Computed values

orthorhombic Pd3K2S4 [Fddd]
functional: r2SCAN+rVV10
density: 4.28 g/cc
energy above the convex hull of competing phases: -14 meV/atom
E_coh: 3.88 eV/atom

tetragonal Nb2TaHfGe2 [I4mm]
functional: hybrid DFT (HSE06)
electronic DOS in a window of about ±0.2 eV centered on the Fermi energy: 0.300 states/eV per atom
Hill-averaged shear modulus GH: 65.74 GPa
E_VRH: 175.7 GPa
elastic tensor component C11: 221.2 GPa
elastic tensor component C12: 179.0 GPa
elastic tensor component C13: 114.2 GPa

Fr2PuBr6 [Fm-3m]
functional: hybrid DFT (HSE06)
calculated direct gap Eg^dir: 2.41 eV

Ag2GaBO4 [I-4]
functional: DFT (r2SCAN)
static dielectric constant ε0: 11.1

orthorhombic Te2SO7 [Pmn21], chlorine incorporated on the oxygen sublattice (Cl(O)), Wyckoff position 2a (0, 0.71, 0.67)
functional: hybrid DFT (HSE06)
remark: The perfect crystal gains by a distortion that a defect or a carrier set off in another calculation, so it is probably unstable at 0 K, and these numbers are for the undistorted form
ε(+/−) − Ev: 2.98 eV
Ec − ε(+/−): 1.47 eV

orthorhombic InSc [Cmcm]
functional: DFT (r2SCAN)
magnetic polarization J: 0.097 T
spin polarization at the Fermi level: 25 %

tetragonal Cu4PdSr2Sb3 [P-4m2]
functional: DFT (r2SCAN)
N(EF) with SOC: 0.24 per eV per atom

ZnGaF5 [Immm]
functional: DFT (r2SCAN)
minimum gallium–fluorine bond distance d_min: 1.85 Å
minimum zinc–fluorine bond distance d_min: 1.88 Å